DFT results

[HSE06 hybrid DFT] monoclinic O5RuSr2 (C2/c): magnetic moment = 0.00 μ_B/atom
[r2SCAN meta-GGA] MnAu8Al2 (P-1): formation energy per atom = -0.24 eV/atom